Simulation summary

| Compound | Symmetry | Theory | Remark | Result |
|---|---|---|---|---|
| AlAgP2S6 | No. 163 | HSE06+D3 | - | unit cell volume (Z = 2) 392.2 Å³ |
| NiTa | No. 63 | HSE12s | - | unit cell volume 113.2 Å³; number of formula units Z 4 |
| Cd2SeTe | No. 122 | SevenNet-0+D3(BJ) (machine-learned potential) | - | unit cell volume 504.7 Å³; number of atoms in the cell 16 |
| FeSi-type RuSi | No. 198 | GGA-PBEsol | - | unit cell volume (Z = 4) 103.5 Å³; volume per atom 12.94 Å³ |
| Al2ZnAg4 | No. 166 | r²SCAN | - | unit cell volume (hexagonal axes) 360.1 Å³; number of formula units Z 3; volume per atom 17.15 Å³ |
| AgAuIn2S4 | I-4 | r2SCAN+SOC | - | unit cell volume (16 atoms) 388.6 Å³ |
| NaRb2AsBr2Cl4 | No. 139 | PET-MAD-S 1.6 (machine-learned potential) | - | unit cell volume 594.6 Å³; number of atoms in the cell 20 |
| Ni3FeTi4 | No. 123 | SevenNet-0 (machine-learned potential) | - | unit cell volume (8 atoms) 107.4 Å³ |
| KFrBr2 | No. 166 | GGA-PBEsol | - | unit cell volume (hexagonal axes, Z = 3) 501.1 Å³ |
| ZnIr3Mn2 | No. 123 | MACE-MPA-0 (machine-learned potential) | not the ground state | unit cell volume (Z = 1) 82.77 Å³ |
| LaTe | P63/mmc | GGA-PBE | - | unit cell volume 276.0 Å³; number of formula units Z 4 |
| ZnIn | No. 59 | SG4 | - | unit cell volume 80.64 Å³; number of atoms in the cell 4 |
| Ba2H3Cl | No. 164 | r²SCAN | - | unit cell volume (Z = 1) 123.7 Å³ |
| AlCu2Nb | No. 225 | SOGGA | - | unit cell volume 219.0 Å³; number of atoms in the cell 16 |
| BaCaZnP2 | Cmc21 | r²SCAN | - | unit cell volume 497.4 Å³; number of atoms in the cell 20 |
| Ag6Ca6SbAsP4 | No. 174 | r2SCAN+D3(BJ) | - | unit cell volume 369.3 Å³; number of atoms in the cell 18 |
| Si4GeC3 | No. 215 | GGA-PBEsol | - | unit cell volume (Z = 1) 102.1 Å³ |
| AlAgTe2 | No. 122 | revM06 | - | unit cell volume (16 atoms) 492.4 Å³ |
| fluorite CaF2 | - | SevenNet-0 (machine-learned potential) | - | unit cell volume 168.1 Å³; number of atoms in the cell 12 |
| ZrSiSe | No. 129 | GGA-PBEsol | - | unit cell volume 107.6 Å³; number of formula units Z 2; volume per atom 17.93 Å³ |
| Ru | Fm-3m | SevenNet-l3i5 (machine-learned potential) | - | unit cell volume 55.92 Å³; number of atoms in the cell 4; volume per atom 13.98 Å³ |
| Cu2Sr3O5 | No. 71 | MACE-MPA-0 (machine-learned potential) | - | unit cell volume (Z = 2) 287.9 Å³; volume per atom 14.39 Å³ |
| ZrHf2N4 | No. 12 | r2SCANh | - | unit cell volume (14 atoms) 185.8 Å³ |
| LaIrGa3 | I4mm | HSE | - | unit cell volume (Z = 2) 200.3 Å³ |
| Pb2RbI4Br | No. 14 | vdW-DF3-opt2 | - | unit cell volume (Z = 4) 1200 Å³ |
| Bi2TlKCs2 | No. 72 | r2SCAN+rVV10 | - | unit cell volume (24 atoms) 1077 Å³ |
| Mg2ZrTiO6 | R3 | SevenNet-0 (machine-learned potential) | - | unit cell volume (hexagonal axes) 336.9 Å³; number of formula units Z 3 |
| BiSe | Fm-3m | r2SCAN+rVV10 | - | unit cell volume (8 atoms) 226.4 Å³ |
| PbGe2Si9C12 | P3m1 | PET-MAD-S 1.6 (machine-learned potential) | - | unit cell volume (24 atoms) 268.7 Å³ |
| WNbAl6 | C2/m | GGA-PBEsol | - | unit cell volume 244.1 Å³; number of formula units Z 2 |
| ZrS2 | No. 137 | SevenNet-l3i5 (machine-learned potential) | - | unit cell volume (6 atoms) 128.1 Å³ |
| NaNi2AlO6 | C2/m | r2SCAN+U+rVV10 | - | unit cell volume (Z = 2) 221.4 Å³; volume per atom 11.07 Å³ |